First-principles data

| compound | space group | system | method | remark | result |
|---|---|---|---|---|---|
| MoRu2IrAl2 | I4mm | - | r²SCAN | - | V/N 14 Å³ per atom |
| Fe8Ni | I4/mmm | - | GGA-PBEsol | - | a-axis resistivity at 300 K 9.9 μΩ cm; c-axis resistivity at 300 K 9.1 μΩ cm |
| Cd4S5Sn | I4/mmm | P = 0.5 GPa | SCAN | - | calculated energy gap 0.0 eV |
| ZnSe(001)/Ni2Ga3 interface | - | - | r²SCAN | - | interface energy 1.05 J/m2 |
| MoZn3Zr4 (104) surface | P4/mmm | - | r²SCAN | - | vacuum work function 4.1 eV |
| Sr2InIrO6 | C2/m | - | r²SCAN | - | incompressibility 158 GPa |
| O7P2Re | P21 | - | r2SCAN shifted to the HSE06 gap | - | n(0) 1.73; electronic dielectric constant 3.00; refractive index at 589 nm 1.76; long-wavelength Δn 0.046; optical anisotropy Δn (589 nm) 0.053; Abbe coefficient 30 |
| film of Cu(111) on BaPdS2(010) | - | - | r2SCAN+rVV10 with HSE06 band edges | this method failed a lab check: a barrier's change between two metals on one substrate | n-SBH 0.118 eV; p-SBH 1.08 eV |
| PdBi2 on 4H-SiC(0001) | - | - | r2SCAN with HSE06 band edges | this method failed its lab check | n-SBH 1.42 eV; p-SBH 1.71 eV |
| La8Sb3SnTe4 | R-3m | - | r2SCAN+rVV10 | - | C_abs/V of a small sphere in water (400–700 nm) 12 μm²/μm³; C_abs/V of a small sphere in water (700–1350 nm) 8.6 μm²/μm³ |
| F13Hf2Na5 | C2/m | n-type conduction | HSE06 + spin-orbit coupling | - | (S²σ/τ)_max at T = 600 K 8.5 ×10¹⁰ W/(m K² s); (S²σ/τ)_max at T = 900 K 13 ×10¹⁰ W/(m K² s) |
| KLiNaSe4V | I-4 | - | PBEsol+DMFT | - | highest long-lived on-site d-electron moment in the paramagnetic (PM) phase 0.044 μ_B; highest instantaneous on-site magnetic moment of the d electrons 1.715 μ_B |